Cr2S3 (space group R-3c) was studied in DFT-r2SCAN, where its shear modulus G equals 63.5 GPa, its Young's modulus E equals 159 GPa, its ν equals 0.25, its density ρ equals 3.89 g/cm³, its bulk modulus equals 106 GPa and its AU equals 0.31. In the lab, Cr2S3 (hexagonal) shows a density of 3.8 g/cm³ (298 K). Ba2Pd6CuSi (space group No. 12) was studied in DFT-r2SCAN, where its shear modulus G equals 28.3 GPa, its Young's modulus E equals 76.1 GPa, its ν equals 0.35, its density ρ equals 7.96 g/cm³, its bulk modulus equals 81.3 GPa and its AU equals 0.41. Within DFT-r2SCAN, Li2Tm3Ge3 (space group Cmcm) is found to have a shear modulus G of 50.7 GPa, a Young's modulus E of 121 GPa, a ν of 0.20, a density ρ of 7.66 g/cm³, a bulk modulus of 62.8 GPa and an AU of 1.0. Within r2SCAN+U, Ti2VO4 (space group No. 12) is found to have a shear modulus G of 89 GPa and a Young's modulus E of 223 GPa. Pd5Cu4Au (space group No. 123) was studied in DFT-r2SCAN, where its shear modulus G equals 45.5 GPa, its Young's modulus E equals 125 GPa, its ν equals 0.38, its density ρ equals 11.8 g/cm³, its bulk modulus equals 172 GPa and its AU equals 5.3. Within DFT-r2SCAN, Sc3Ir7P4 (space group C2/m) is found to have a shear modulus G of 96.5 GPa, a Young's modulus E of 253 GPa, a ν of 0.31, a density ρ of 12.8 g/cm³, a bulk modulus of 225 GPa and an AU of 0.29. Sc2V3O8 (space group No. 12) was studied in DFT-r2SCAN, where its shear modulus G equals 77 GPa and its Young's modulus E equals 203 GPa. Within DFT-r2SCAN, Co7Al (space group No. 225) is found to have a shear modulus G of 68 GPa. Sc2MgAg (space group No. 123) was studied in DFT-r2SCAN, where its shear modulus G equals 34.1 GPa, its Young's modulus E equals 86.9 GPa, its ν equals 0.28, its density ρ equals 4.30 g/cm³, its bulk modulus equals 63.8 GPa and its AU equals 1.5. La2VRh3As4 (space group No. 115) was studied in DFT-r2SCAN, where its shear modulus G equals 52.0 GPa, its Young's modulus E equals 137 GPa, its ν equals 0.32, its density ρ equals 8.21 g/cm³, its bulk modulus equals 128 GPa and its AU equals 0.12. Within DFT-r2SCAN, NbW8 (space group No. 139) is found to have a shear modulus G of 147 GPa and a Young's modulus E of 379 GPa. Ti4ZnAlN2 (space group No. 187) was studied in DFT-r2SCAN, where its shear modulus G equals 117 GPa, its Young's modulus E equals 283 GPa, its ν equals 0.21, its density ρ equals 4.97 g/cm³, its bulk modulus equals 161 GPa and its AU equals 0.04. Ti2GeSi3 (space group No. 38) was studied in DFT-r2SCAN, where its shear modulus G equals 105 GPa and its Young's modulus E equals 248 GPa. Within DFT-r2SCAN, LiAlSi (space group F-43m) is found to have a shear modulus G of 61.3 GPa, a Young's modulus E of 141 GPa, a ν of 0.15, a density ρ of 1.99 g/cm³, a bulk modulus of 67.3 GPa and an AU of 0.04. Within DFT-r2SCAN, BeCdSi2P4 (space group No. 121) is found to have a shear modulus G of 56 GPa and a Young's modulus E of 140 GPa. Ho3Ir3Ga8 (space group No. 71) was studied in DFT-r2SCAN, where its shear modulus G equals 60.6 GPa, its Young's modulus E equals 154 GPa, its ν equals 0.27, its density ρ equals 10.9 g/cm³, its bulk modulus equals 112 GPa and its AU equals 0.19.